Computed values

r2SCAN run on Y₄N₂Se₂S [C2/m] finished: phonon free energy Fph(50 K) = 43 meV atom⁻¹, phonon free energy Fph(100 K) = 41 meV atom⁻¹, phonon free energy Fph(200 K) = 25 meV atom⁻¹, phonon free energy Fph(298 K) = 1 meV atom⁻¹, phonon free energy Fph(600 K) = -116 meV atom⁻¹, phonon free energy Fph(1000 K) = -328 meV atom⁻¹
r2SCAN run on Y₃Au₄Ge₄ [Immm] finished: real permittivity ε′ at 633 nm = 9.6, imaginary part of the dielectric function at 633 nm = 21
r2SCAN run on BeSnN₂ [I4̄2d] finished: me* = 0.22 m0
r2SCAN+rVV10 run on Ta₇S₁₂ [C2/m] finished: volume dependence of the magnetic moment, ∂ln m/∂ln V = 3.08, hydrostatic bulk modulus = 64.0 GPa